{"formula": "monoclinic Fe2Ir4Pt3", "sg": "#12", "xc": "PBEsol", "remark": "not the ground state", "unit cell volume [Å³]": 249.2, "number of atoms in the cell": 18}
{"formula": "hexagonal BaCaBiH", "sg": "#187", "xc": "HSE06", "conventional cell volume (4 atoms) [Å³]": 118.2, "volume per atom [Å³]": 29.54}
{"formula": "tetragonal Ta2NbC3", "sg": "#139", "xc": "SevenNet-0 (machine-learned potential)", "unit cell volume [Å³]": 135.8, "number of formula units Z": 2}
{"formula": "K2CoO2", "sg": "Pnma", "xc": "r2SCAN", "unit cell volume (Z = 4) [Å³]": 363.8}
{"formula": "tetragonal PbBi2Te4", "sg": "#119", "xc": "PBE", "conventional cell volume (Z = 2) [Å³]": 521.0, "volume per atom [Å³]": 37.22}
{"formula": "monoclinic NaNi2O4", "sg": "#10", "xc": "r2SCAN", "cell volume (7 atoms) [Å³]": 75.88}
{"formula": "monoclinic Sc3CNF2", "sg": "#11", "xc": "r2SCAN+rVV10", "unit cell volume (Z = 2) [Å³]": 174.9}
{"formula": "perovskite potassium trifluoroferrate(II)", "xc": "LDA", "unit cell volume [Å³]": 64.35, "number of formula units Z": 1, "volume per atom [Å³]": 12.87}
{"formula": "YbTaO4", "sg": "I41/amd", "xc": "HSE06", "unit cell volume [Å³]": 336.2, "number of formula units Z": 4}
{"formula": "monoclinic Ba4SbICl4", "sg": "#8", "xc": "PBEsol", "unit cell volume [Å³]": 741.3, "number of atoms in the cell": 20}
{"formula": "tetragonal Pd2InAl", "sg": "#123", "xc": "r2SCAN", "cell volume V [Å³]": 63.32, "number of formula units Z": 1}
{"formula": "monoclinic ordered Zr0.5Ti0.5N", "sg": "#10", "xc": "PET-OMAD-S (machine-learned potential)", "unit cell volume [Å³]": 169.1, "number of atoms in the cell": 16, "volume per atom [Å³]": 10.57}
{"formula": "Mn3RuN", "sg": "Pmmm", "xc": "r2SCAN", "unit-cell volume [Å³]": 59.25, "number of atoms in the cell": 5}
{"formula": "trigonal stannous phosphite", "sg": "#147", "xc": "r2SCAN", "unit cell volume [Å³]": 215.3, "number of formula units Z": 2, "volume per atom [Å³]": 17.94}
{"formula": "tetragonal Sr3Ti2ZrO9", "sg": "#123", "xc": "MACE-MPA-0 (machine-learned potential)", "conventional cell volume [Å³]": 197.3, "number of atoms in the cell": 15, "volume per atom [Å³]": 13.16}
{"formula": "cubic K2CuBiBr6", "sg": "#225", "xc": "PBEsol", "unit-cell volume (40 atoms) [Å³]": 1309, "volume per atom [Å³]": 32.71}
{"formula": "rhombohedral Fe3Si2", "sg": "#166", "xc": "r2SCAN", "remark": "doubtful", "conventional cell volume (hexagonal axes, Z = 6) [Å³]": 385.3}
{"formula": "tetragonal TaGeSb", "sg": "#129", "xc": "PET-OMAD-S (machine-learned potential)", "cell volume V (Z = 2) [Å³]": 112.5}
{"formula": "rhombohedral zinc silicon nitride", "sg": "#160", "xc": "PET-OMAD-S+D3(BJ) (machine-learned potential)", "unit cell volume (hexagonal axes) [Å³]": 123.1, "number of formula units Z": 3, "volume per atom [Å³]": 10.26}
{"formula": "Na2InPuI6", "sg": "R3", "xc": "r2SCAN+rVV10", "unit cell volume (hexagonal axes) [Å³]": 1218, "number of formula units Z": 3}
{"formula": "orthorhombic chromium dichloride", "sg": "#36", "xc": "HSE06+D3", "remark": "not the ground state", "unit cell volume [Å³]": 284.3, "number of formula units Z": 4, "volume per atom [Å³]": 23.69}
{"formula": "La5Pt4Au", "sg": "Immm", "xc": "r2SCAN", "cell volume (20 atoms) [Å³]": 552.8, "volume per atom [Å³]": 27.64}
{"formula": "rhombohedral MgGeS2", "sg": "#166", "xc": "PET-OMat-S (machine-learned potential)", "unit cell volume (hexagonal axes) [Å³]": 231.0, "number of atoms in the cell": 12}
{"formula": "monoclinic Ir2PtNiSi4", "sg": "#6", "xc": "SevenNet-0 (machine-learned potential)", "unit-cell volume [Å³]": 114.3, "number of formula units Z": 1, "volume per atom [Å³]": 14.29}